First-principles data

r2SCAN+rVV10 predicts that trigonal NaTl3(SeO3)2 in No. 164 has a conventional cell volume of 218.6 Å³ and a number of formula units Z of 1.
DFT-r2SCAN gives Ta4Pd in Fmmm a volume of the unit cell (Z = 4) of 347.8 Å³.
DFT-r2SCAN predicts that monoclinic Ca4Au5Si3 in No. 8 has a volume of the unit cell of 494.9 Å³ and a number of formula units Z of 2.
DFT-r2SCAN gives tetragonal Cs2ZnO2 in No. 139 a volume of the conventional unit cell of 268.3 Å³, a number of atoms in the cell of 10 and a volume per atom of 26.83 Å³.
DFT-PBEsol predicts that rhombohedral Li4PCl in No. 166 has a cell volume V (hexagonal axes) of 324.2 Å³ and a number of atoms in the cell of 18.
r2SCAN+rVV10 predicts that triclinic C11H9AgClN3S in No. 2 has a unit-cell volume of 572.0 Å³ and a number of atoms in the cell of 52.
AM05 gives hexagonal GeO2 in No. 194 a conventional cell volume (Z = 4) of 249.6 Å³ and a volume per atom of 20.80 Å³.
vdW-DF-cx gives tetragonal Ni2GaAl in No. 123 a volume of the conventional unit cell of 47.48 Å³ and a number of formula units Z of 1.
DFT (LDA) predicts that rhombohedral SiP in No. 160 has a volume of the conventional unit cell (hexagonal axes) of 231.5 Å³ and a number of atoms in the cell of 12.
DFT (LDA) gives Sc2OS in R-3m a unit cell volume (hexagonal axes, 12 atoms) of 160.2 Å³ and a volume per atom of 13.35 Å³.
DFT-PBEsol predicts that MgAl2SnO6 in R3 has a conventional cell volume (hexagonal axes, 30 atoms) of 294.3 Å³ and a volume per atom of 9.810 Å³.
TPSSh predicts that SrHfO3 in R-3 has a volume of the unit cell (hexagonal axes) of 444.3 Å³, a number of formula units Z of 6 and a volume per atom of 14.81 Å³.
DFT-PBEsol predicts that tetragonal Cd2CuInS4 in No. 121 has a volume of the conventional unit cell of 362.4 Å³ and a number of atoms in the cell of 16.
PW91 predicts that InGa2N3 in Cm has a volume of the conventional unit cell of 318.5 Å³ and a number of formula units Z of 4.
vdW-DF-cx gives trigonal RbK2AgCr2O8 in No. 164 a unit cell volume of 228.9 Å³ and a number of atoms in the cell of 14.
rev-vdW-DF2 predicts that triclinic Sr2Pb4O4Br3Cl in No. 1 has a cell volume V of 356.9 Å³ and a number of formula units Z of 1.